monoclinic Fe2AgCl7 in C2/c (transition: Néel) was studied in r2SCAN+U+rVV10 fit to orders, Monte Carlo, where its Néel temperature by the fit to orders equals 218 K.
Within r2SCAN meta-GGA, tetragonal Au2BaF8 in I422 is found to have a bulk modulus of 27 GPa.
trigonal Cd in P-3m1 was studied in r2SCAN meta-GGA, where its density equals 8.42 g/cm³, its cohesive energy equals 1.06 eV/atom and its states at Fermi level equals 0.314 per eV per atom. In experiments on Cd (P63/mmc), the cohesive energy is 27 kcal/mol (atomization energy). In experiments on Cd (hcp, P63/mmc), the density is 8.64 g/cm³ (293 K).
tetragonal PtTi2H2 in I4/mmm was studied in rev-vdW-DF2, where its formation energy equals -0.66 eV per atom.
B2 AuLu was studied in GGA-PBEsol, where its bulk modulus equals 109 GPa.
Na4NiSbO6 in C2 (double counting: following, kelvin: 600) was studied in PBEsol+DMFT at 600 K, paramagnetic, where its gap of the paramagnet by DMFT equals 0.3 eV, its paramagnet's largest lasting local moment along one axis by DMFT equals 1.0 μB and its largest instantaneous local moment along one axis by DMFT equals 1.38 μB.
tetragonal Ga4TlAsP4 in I-4 was studied in HSE06 hybrid DFT, where its calculated least direct gap equals 1.82 eV.
Within HSE06 hybrid DFT, orthorhombic CoK2O3 in Cmcm is found to have a net magnetic moment of 0.00 μB per atom.
Within r2SCAN meta-GGA, rhombohedral BiNaF4 in R-3m is found to have an electronic permittivity of 2.62, a lowest optical vibration of 85 cm⁻¹, a highest vibration at Γ, with the longitudinal shift of 449 cm⁻¹ and a frequency of Na with the other atoms held of 139 cm⁻¹.
Mg4Ni3O8 in I4/mmm (transition: Néel) was studied in r2SCAN+U fit to orders, where its Curie-Weiss temperature by the fit to orders equals -522 K, its magnon bandwidth by the fit to orders equals 120 meV and its magnon speed by the fit to orders equals 43.4 km/s.
tetragonal AlRhRuMo in P4mm was studied in PET-OMat-S (machine-learned potential), where its lowest optical phonon at the zone centre (negative if imaginary) equals 131.8 cm⁻¹.
cubic Ca3SbN in Pm-3m was studied in r2SCAN with independent particles and HSE06's gap, where absorption reaches 1 per μm, where its photon energy at which absorption reaches 1 per μm equals 1.12 eV.
tetragonal Cs2SBr4 in P4/mmm (gap: HSE06, wavelength: 589, thickness: 500) was studied in r2SCAN with spin-orbit coupling, by independent particles and with the shift to HSE06's gap, at long wavelengths, where its long-wave refractive index by independent particles with spin-orbit coupling equals 1.94 and its long-wave birefringence by independent particles with spin-orbit coupling equals 0.479.
zinc-blende AlP in F-43m (-0.5% biaxial strain in the (001) plane) was studied in GW (G0W0 from PBE), where its calculated smallest direct gap equals 4.188 eV. Experimentally, unstrained AlP (cubic, F-43m) has a smallest direct gap of 3.6 eV (4.2 K, at Γ point).
monoclinic ZrI2Br in C2/m was studied in HSE06 hybrid DFT, where its net magnetic moment equals 0.00 μB per atom.
CaYMnGe2 in Cmcm was studied in r2SCAN meta-GGA, where its density equals 5.00 g/cm³, its cohesive energy equals 4.15 eV/atom and its states at Fermi level equals 0.30 per eV per atom.